RhGe2 (space group Cmcm) was studied in r²SCAN, where its net magnetic moment equals 0.00 μB per formula unit.
Within r²SCAN+rVV10, ErUTe4 (space group Imm2) (remark: 4f moments left out) is found to have a magnetic moment per formula unit of 0.00 μB.